Simulation summary

| compound | symmetry | experiment | method | calculated band gap [eV] |
|---|---|---|---|---|
| Tc2MnSrBa2O9 | R-3m | - | r2SCAN+U | 1.3 |
| CdMgTe2 | P3m1 | - | HSE06@PBE | 2.1 |
| 2H-silver gallium oxide | - | AgGaO2 (β, cristobalite type): band gap = 2.18 eV | hybrid DFT (HSE06) | 2.1 |
| ReNiF6 | R-3 | - | r2SCAN+U | 2.5 |